Simulation summary

Cr3O4 in I41/amd; DFT (r2SCAN); unit cell volume: 287.6 Å³; number of atoms in the cell: 28; volume per atom: 10.27 Å³
YGe3 in No. 139; DFT-PBEsol; cell volume V (Z = 8): 625.1 Å³; volume per atom: 19.53 Å³
Sr2MnO3F in No. 129; DFT-PBEsol (remark: not the ground state); unit cell volume: 189.8 Å³; number of atoms in the cell: 14; volume per atom: 13.55 Å³
MnFe2Sb2(PO4)6 in No. 148; r2SCAN+U; conventional cell volume (hexagonal axes, 105 atoms): 1322 Å³
InPt2 in No. 227; PET-OMAD-S (machine-learned potential); conventional cell volume (24 atoms): 422.5 Å³
Y4GeBiSe2 in No. 65; DFT-PBEsol; conventional cell volume: 403.4 Å³; number of formula units Z: 2
Hf2Ti2BiSb in I4mm; hybrid DFT (HSE06); cell volume: 247.1 Å³; number of formula units Z: 2; volume per atom: 20.60 Å³
TiNb2AlC2 in No. 194; MACE-MPA-0 (machine-learned potential); cell volume: 157.8 Å³; number of atoms in the cell: 12
LaFe4Sb12 in Im-3; PBE+D3; volume of the unit cell: 745.6 Å³; number of atoms in the cell: 34
LaAsS3 in No. 11; DFT (r2SCAN); conventional cell volume: 230.3 Å³; number of atoms in the cell: 10
MgLa2Y in No. 99; PBEsol+U; unit-cell volume: 122.9 Å³; number of formula units Z: 1
LuPtAl in No. 62; DFT (r2SCAN); unit-cell volume: 224.4 Å³; number of formula units Z: 4
Pd4Ni2Si3 in Amm2; DFT (r2SCAN); volume of the conventional unit cell (18 atoms): 234.5 Å³
Li2GeTe3 in P1; MACE-MPA-0 (machine-learned potential); cell volume V (12 atoms): 353.5 Å³; volume per atom: 29.46 Å³
ZrTa3Si2Ge2 in No. 69; PET-OMAD-S (machine-learned potential); cell volume V: 526.7 Å³; number of formula units Z: 4
RbNaSb2S4 in No. 5; MACE-MPA-0 (machine-learned potential) (remark: doubtful: it relaxed to a cell whose proportions differ from the given one's by over 8%); conventional cell volume: 498.5 Å³; number of formula units Z: 2; volume per atom: 31.16 Å³
In2GeS4 in I-4m2; PET-OMat-S (machine-learned potential); volume of the conventional unit cell (14 atoms): 312.1 Å³; volume per atom: 22.29 Å³
Ga3AlP2As2 in No. 160; DFT (r2SCAN); volume of the conventional unit cell (hexagonal axes, 24 atoms): 516.6 Å³
LaInSb in No. 109; SevenNet-0 (machine-learned potential) (remark: doubtful: it relaxed to a cell whose proportions differ from the given one's by over 8%); cell volume V (12 atoms): 396.0 Å³; volume per atom: 33.00 Å³
CuNi2Sn in No. 123; DFT-PBEsol; volume of the conventional unit cell: 51.29 Å³; number of formula units Z: 1; volume per atom: 12.82 Å³
beta-NaS in No. 194; DFT-PBEsol; volume of the unit cell: 173.3 Å³; number of atoms in the cell: 8; volume per atom: 21.66 Å³
InAlN2 in No. 160; DFT-PBEsol; cell volume (hexagonal axes): 310.1 Å³; number of atoms in the cell: 24; volume per atom: 12.92 Å³
SrAl2SiSn in No. 156; PET-OMAD-S (machine-learned potential); cell volume V (Z = 1): 123.2 Å³; volume per atom: 24.63 Å³
In3GaTe2Se2 in No. 5; PET-MAD-S 1.6 (machine-learned potential); unit cell volume (16 atoms): 487.5 Å³
LaCrB4 in No. 65; PET-OMat-S (machine-learned potential); volume of the unit cell: 260.1 Å³; number of formula units Z: 4; volume per atom: 10.84 Å³
RbGaH in No. 166; DFT-PBEsol; unit-cell volume (hexagonal axes, Z = 6): 418.3 Å³
Nb6Cr5Ni in No. 71; DFT (r2SCAN); unit-cell volume (24 atoms): 351.2 Å³; volume per atom: 14.63 Å³
AlTaO4 in No. 12; DFT-PBEsol; cell volume (Z = 4): 282.7 Å³
Hf2SnSSe5 in No. 156; vdW-DF2; cell volume V (9 atoms): 253.5 Å³
Al5P4As in No. 160; PET-OMat-S (machine-learned potential); conventional cell volume (hexagonal axes): 641.7 Å³; number of atoms in the cell: 30
KCu2Mg2V3O12 in No. 15; r2SCAN+U; volume of the conventional unit cell: 982.4 Å³; number of atoms in the cell: 80; volume per atom: 12.28 Å³
K4HI3 in No. 123; SevenNet-0 (machine-learned potential); cell volume: 349.4 Å³; number of atoms in the cell: 8